Computed values

1. La3CoRu in P21/m: r2SCAN meta-GGA resistivity times mean free path along worst axis 51.8 ×10⁻¹⁶ Ω m²
2. GeMnTa in No. 189, W on the Ta site (W_Ta), 1 out of 9: DFT (PBEsol) (remark: doubtful) lattice constant a 6.410 Å, lattice constant c 3.557 Å, mean distance from the doped site to its 11 nearest neighbours 2.752 Å, change in volume per atom 0.445 %
3. BaS4TlV in No. 11: r²SCAN+rVV10 shifted to the HSE06 gap refractive index at 589 nm (at 48° from c) 2.68, refractive index at 589 nm (at 30° from a) 2.80, refractive index at 589 nm (along b) 2.82
4. CoGeLu in No. 62: r2SCAN meta-GGA mean Bader charge (Lu) 1.57 e, mean Bader charge (Co) -0.56 e, mean Bader charge (Ge) -1.01 e
5. CaCs10Sn12 in No. 217: r2SCAN meta-GGA bulk over shear modulus 1.90, longitudinal sound speed 2.45 km/s, transverse sound speed 1.36 km/s, mean sound speed 1.52 km/s, Debye temperature 127 K, minimum lattice thermal conductivity 0.23 W/(m K)
6. Ga3N2Sc7 in No. 65: r2SCAN meta-GGA energy of formation -1.14 eV per atom
7. Ga2GeO4 in No. 40: HSE06 hybrid DFT computed band gap 4.66 eV
8. Y8FeIn3 in P63mc: r2SCAN meta-GGA net moment 0.06 μB per atom